cubic Tl3SO4F [P-43m, no. 215] | SevenNet-l3i5 (machine-learned potential) | conventional cell volume 185.6 Å³ | number of atoms in the cell 9 | volume per atom 20.62 Å³
trigonal Pd3Ga2 intermetallic [P-3m1, no. 164] | r²SCAN | unit-cell volume (Z = 1) 79.09 Å³ | volume per atom 15.82 Å³
monoclinic Zr4CN3 [C2/m, no. 12] | PET-OMat-S (machine-learned potential) | unit cell volume (16 atoms) 198.0 Å³
monoclinic Ca4Bi3SbO14 [C2/m, no. 12] | r²SCAN | volume of the unit cell (Z = 2) 610.3 Å³
tetragonal ordered PbS0.25Se0.25Te0.5 [P4/mmm, no. 123] | HSE | unit cell volume (8 atoms) 252.0 Å³
triclinic Fe2Co3Pt intermetallic [P-1, no. 2] | r²SCAN | unit cell volume 145.7 Å³ | number of atoms in the cell 12
trigonal CuCrS2 (copper chromium sulfide) [P3m1, no. 156] | r²SCAN | unit cell volume (Z = 1) 65.40 Å³
SrPtGe [Pnma] | GGA-PBE | volume of the unit cell (12 atoms) 264.8 Å³
orthorhombic Zr3Cr2Cu intermetallic [Cmmm, no. 65] | r²SCAN | volume of the unit cell (Z = 2) 218.3 Å³
rhombohedral Zr3Ti3Ir2 intermetallic [R32, no. 155] | GGA-PBEsol | unit cell volume (hexagonal axes) 413.7 Å³ | number of formula units Z 3
eta-AuSn4 [Ccce, no. 68] | GGA-PBE | cell volume V 534.0 Å³ | number of formula units Z 4
tetragonal Hf2Co2Ag intermetallic [P4/mbm, no. 127] | HSE | unit cell volume 159.0 Å³ | number of formula units Z 2
Au2AgSn2 [P-3m1] | HSE | conventional cell volume 113.0 Å³ | number of atoms in the cell 5
monoclinic ScAg2AsS4 [P2/m, no. 10] | GGA-PBEsol | cell volume (8 atoms) 146.8 Å³
trigonal Ru2Ir intermetallic [P-3m1, no. 164] | PET-OMAD-S (machine-learned potential) | cell volume 40.76 Å³ | number of formula units Z 1 | volume per atom 13.59 Å³
P3N3Br10 [Cm] | r2SCAN+rVV10 | unit-cell volume (Z = 2) 972.8 Å³ | volume per atom 30.40 Å³